Simulation summary

| formula | symmetry | functional | remark | net moment [μB/formula unit] |
|---|---|---|---|---|
| Nb1 Te3 | Cmcm, No. 63 | r2SCAN+rVV10 | - | 0.00 |
| MnCoGe | Pnma | HSEsol | - | 4.26 |
| Be1 Co2 | Fd$\bar{3}$m, No. 227 | DFT-r2SCAN | the magnetic order is undecided | 2.91 |
| NiFeAl2S5 | C2/m | r2SCAN+rVV10 | the magnetic order is undecided | 3.10 |
| Gd1 Pd1 Sb2 | P4/nmm, No. 129 | DFT-r2SCAN | other calculations of this phase find no net moment | 7.10 |
| Ba1 Hf2 N3 | P$\bar{3}$m1, No. 164 | DFT-PBEsol | - | 0.00 |
| KCaI$_3$ (potassium calcium iodide) | R$\bar{3}$c, No. 167 | r2SCAN+rVV10 | - | 0.00 |
| Fe2 Si4 Y3 | Amm2, No. 38 | DFT-r2SCAN | the magnetic order is undecided | 4.54 |
| Ba8 La15 O32 Sc1 | R$\bar{3}$m, No. 166 | DFT-HSE06 | - | 0.00 |
| CoPd7 | Fm-3m | DFT-HSE06 | - | 5.07 |
| Co3 Pd1 | P6$_3$/mmc, No. 194 | DFT-r2SCAN | - | 5.98 |
| Cu1 O4 Pt1 | I4$_1$md, No. 109 | DFT (LDA) | - | 0.04 |
| Mg2 O4 Pd1 | Imma, No. 74 | r2SCAN+rVV10 | - | 0.00 |
| KMoO2N | Cm | DFT-r2SCAN | - | 0.00 |
| Ag1 Ni1 Pd2 | P4/mmm, No. 123 | DFT-r2SCAN | the magnetic order is undecided | 0.00 |
| Li5NiN2 | P6/mmm | DFT-r2SCAN | - | 1.00 |
| Ba2 Rh9 Sc3 | Immm, No. 71 | DFT-r2SCAN | - | 0.00 |
| Ho3 Pd7 Si4 | C2/m, No. 12 | DFT-r2SCAN | 4f moments left out | 0.00 |
| Re1 S2 Se2 Sn1 | P$\bar{3}$m1, No. 164 | DFT-HSE06 | another spin order may be lower | 2.99 |
| Be1 Sb2 | I4$_1$/amd, No. 141 | DFT-r2SCAN | - | 0.00 |
| Cr1 Mg1 S4 Sc1 | Imma, No. 74 | DFT-r2SCAN | - | 0.00 |
| CdCl2 | R-3m | HSE06+D3 | - | 0.00 |
| Ag1 F4 Li2 | I4/mmm, No. 139 | DFT-r2SCAN | - | 0.00 |
| Cl6 Pu1 Th1 | R$\bar{3}$, No. 148 | r2SCAN+rVV10 | - | 6.0 |
| ZnSiN$_2$ (zinc silicon nitride) | P3m1, No. 156 | DFT-HSE06 | - | 0.00 |
| Ca$_3$(AsO$_4$)$_2$ (calcium arsenate) | R$\bar{3}$c, No. 167 | DFT-r2SCAN | - | 0.00 |
| Hf2 N2 Pb2 Sc1 | P$\bar{3}$m1, No. 164 | DFT-r2SCAN | - | 0.00 |
| Cd1 Mg3 Te4 | Pmn2$_1$, No. 31 | HSE06+D3 | - | 0.00 |
| Ir1 Na4 O5 | P$\bar{1}$, No. 2 | DFT-r2SCAN | - | 0.00 |
| rock salt terbium monoselenide | - | DFT-PBEsol | other calculations of this phase find no net moment | 5.61 |
| Re4Os2Ir | P63/mmc | DFT-r2SCAN | - | 0.00 |
| Ag2(NO3)F | P-6m2 | DFT-r2SCAN | - | 0.00 |